DFT results

the study of adsorption in the RPA (on RPBE's orbitals and structures) predicts that the orthorhombic intermetallic Ho2Ni2Pb(010) surface [Cmmm, orthorhombic] has a RPA site-preference energy of CO (top minus best other site) of 0.32 eV.